Calculated properties

KTa2Nb2O6 (P4/mmm); DFT-r2SCAN; chroma C* 4; lightness L* 68; redness a* -3; yellowness b* 2; least plasma energy over polarisations 3.22 eV
cesium rubidium oxide (CsRbO) (F-43m, No. 216); DFT-r2SCAN; formation energy -1.06 eV per atom